Within PBEsol, U<sub>2</sub>OsC<sub>2</sub> (I4/mmm) is found to have a thermal pressure coefficient at 300 K (PBEsol) of 3.65 MPa/K. Within PBEsol, CaIrSi3 (I4mm) is found to have a thermal pressure coefficient at 300 K (PBEsol) of 3.31 MPa/K. CuZn<sub>3</sub> (Cmcm) was studied in PBEsol, where its thermal pressure coefficient at 300 K (PBEsol) equals 7.04 MPa/K. PaHfMo2 (Fm-3m) was studied in PBEsol, where its thermal pressure coefficient at 300 K (PBEsol) equals 4.54 MPa/K and its abs(mean α<sub>L</sub>) (PBEsol, 300 K) equals 9.1 ppm/°C. Ni<sub>3</sub>Al<sub>7</sub> (Im-3m) was studied in PBEsol, where its thermal pressure coefficient at 300 K (PBEsol) equals 3.83 MPa/K. ZnHf(BO3)2 (R-3) was studied in PBEsol, where its thermal pressure coefficient at 300 K (PBEsol) equals 3.24 MPa/K and its abs(mean α<sub>L</sub>) (PBEsol, 300 K) equals 7.1 ppm/°C. GaAl<sub>7</sub> (P4/mmm) was studied in PBEsol, where its thermal pressure coefficient at 300 K (PBEsol) equals 5.12 MPa/K. β-BeO was studied in PBEsol, where its thermal pressure coefficient at 300 K (PBEsol) equals 2.73 MPa/K and its abs(mean α<sub>L</sub>) (PBEsol, 300 K) equals 4.7 ppm/°C.